magnesium zinc oxide Mg4ZnO5 (C2/m)
functional: DFT-r2SCAN
magnetization M: 0.00 μB per atom